optB88-vdW run on intermetallic RbKAu2 (Fm-3m) finished: unit cell volume (16 atoms) = 490.3 Å³
HSE06 hybrid DFT run on Be2GeO4 (P2_1/c) finished: unit cell volume = 264.9 Å³, number of atoms in the cell = 28
SevenNet-l3i5 (machine-learned potential) run on chromium nickel phosphide (CrNiP) (Pnma) (remark: not the ground state) finished: unit cell volume = 137.0 Å³, number of formula units Z = 4
HSE06 hybrid DFT run on AsCaN3Zn (Cc) finished: unit cell volume = 314.4 Å³, number of formula units Z = 4